DFT results

formula & space group & case & theory & remark & result \\
\hline
wurtzite BeO & P6$_{3}$mc & missing O atom & r²SCAN & some electrons of v_O(-4) may be the host's own; v_O(-4) has rearranged away from the named sites; v_O(-4) may not be converged; the host may rearrange around v_O(-4) & metastable (-3/-4) charge transition level above the VBM 8.03 eV \\
c-BN & - & S dopant on a N site next to a S dopant on a N site & PBE0 & - & metastable (+2/+1) charge transition level above the VBM 5.63 eV; metastable (+1/0) charge transition level above the VBM 5.43 eV \\
rutile SnO2 & P42/mnm & Al on Sn's site next to Ga on Sn's site & r²SCAN & the host may rearrange around Al_Sn–Ga_Sn(0) & metastable (0/-1) charge transition level above the VBM -0.01 eV \\
wurtzite GaN & - & As dopant on a N site next to a Zn dopant on a Ga site & HSE & As_N–Zn_Ga(+3) can rearrange into a lower defect; As_N–Zn_Ga can rearrange into a lower defect & metastable (+3/+2) charge transition level above the VBM 0.22 eV; metastable (+3/+2) charge transition level below the CBM 2.98 eV \\
θ-Al2O3 & C2/m & Si on Al's site & PBE0 & - & metastable (+1/0) charge transition level above the VBM 6.64 eV; metastable (0/-1) charge transition level above the VBM 6.52 eV \\
m-O$_{2}$Zr & - & Ba dopant on a Zr site & PBE0 & the host may rearrange around Ba_Zr(0) & metastable (0/-1) charge transition level above the VBM 2.11 eV \\
HfZrO4 & Pc & Al on Hf's site next to Sr on Hf's site, an ordered alloy & HSE & the host may rearrange around Al_Hf–Sr_Hf(-1) & metastable (-1/-2) charge transition level above the VBM 2.19 eV; metastable (-1/-2) charge transition level below the CBM 3.39 eV \\
wurtzite AlN & P6$_{3}$mc & Ge dopant on an Al site next to an Y dopant on an Al site & r²SCAN & - & metastable (+1/0) charge transition level above the VBM 4.19 eV \\